Calculated properties

According to DFT-r2SCAN, CoRhIrPt (No. 99) has a net magnetic moment of 0.00 μB per atom. According to r²SCAN+rVV10, MgRh2O4 (100) covered by TiN (100) has a shortest distance across of 1.75 Å and an interface dipole of -2.97 eV.